Computed values

Hf3NV (C2/m) by PBEsol+DMFT => Sommerfeld constant 11.180 mJ/(mol K²)
Tl5Ce2F12 (C2/m) by r2SCAN+U => E_above_hull 26 meV atom⁻¹, electronic density of states at the Fermi level N(EF) 0.53 per eV per atom, unrenormalized Sommerfeld coefficient γ0 23.6 mJ/(mol K²), calculated density 6.75 g/cc, N(EF) with SOC 0.53 per eV per atom
Dy6Mn23 (Fm-3m) by DFT (r2SCAN) => E_above_hull 0.0 meV atom⁻¹, electronic density of states at the Fermi level N(EF) 0.43 per eV per atom, unrenormalized Sommerfeld coefficient γ0 29.6 mJ/(mol K²), calculated density 7.23 g/cc, net non-4f magnetic moment 34.89 μB per formula unit
bulk Ni2Ga3 by DFT (r2SCAN) => volume change on formation from the elements -13.6 %, enthalpy of formation -206.0 kJ/mol, energy relative to the lowest-energy decomposition products -20.0 kJ/mol, modulus of elasticity in tension 196 GPa, B 144 GPa, shear modulus G 77 GPa
β-ReCl4 (P2/c) by r2SCAN+rVV10 => constant-volume heat capacity at 50 K 35.5 J/(mol K), constant-volume heat capacity at 100 K 71.0 J/(mol K), constant-volume heat capacity at 200 K 103.0 J/(mol K), constant-volume heat capacity at 298 K 113.5 J/(mol K), constant-volume heat capacity at 600 K 122.0 J/(mol K), constant-volume heat capacity at 1000 K 123.5 J/(mol K)
Mg3Y2Zn2 (C2/m) by DFT (r2SCAN) => E_above_hull 57 meV atom⁻¹, cohesive energy of the solid 2.55 eV/atom, electronic density of states at the Fermi level N(EF) 0.74 per eV per atom, unrenormalized Sommerfeld coefficient γ0 12.18 mJ/(mol K²), calculated density 3.92 g/cc
Al5Co2NiPtRu (Amm2) by PBEsol+DMFT => Sommerfeld constant 16.42 mJ/(mol K²)
AlBa2Ge3 (Pmm2) by DFT (r2SCAN) => E_above_hull 66 meV atom⁻¹, cohesive energy of the solid 3.77 eV/atom, electronic density of states at the Fermi level N(EF) 0.45 per eV per atom, unrenormalized Sommerfeld coefficient γ0 6.42 mJ/(mol K²), calculated density 5.11 g/cc
Al11MgRu (C2/m) by DFT (r2SCAN) => E_above_hull 80 meV atom⁻¹, cohesive energy of the solid 3.76 eV/atom, electronic density of states at the Fermi level N(EF) 0.42 per eV per atom, unrenormalized Sommerfeld coefficient γ0 12.7 mJ/(mol K²), calculated density 3.28 g/cc
Ca2LaRh2 (Immm) by DFT (r2SCAN) => E_above_hull 37 meV atom⁻¹, cohesive energy of the solid 4.29 eV/atom, electronic density of states at the Fermi level N(EF) 0.46 per eV per atom, unrenormalized Sommerfeld coefficient γ0 5.45 mJ/(mol K²), calculated density 5.69 g/cc
amorphous Zr50N40Ta10 by DFT (r2SCAN) (remark: a learned potential made the glass; some cells are partly ordered) => density of states N(EF) 0.43 per eV per atom, unrenormalized Sommerfeld coefficient γ 1.2 ×10⁻⁴ k_B/K per atom
Ir2MgSn2 (Pmmn) by DFT (r2SCAN) => E_above_hull 1 meV atom⁻¹, cohesive energy of the solid 4.87 eV/atom, electronic density of states at the Fermi level N(EF) 0.40 per eV per atom, unrenormalized Sommerfeld coefficient γ0 4.65 mJ/(mol K²), calculated density 11.41 g/cc, formation enthalpy with spin-orbit coupling -0.347 eV/atom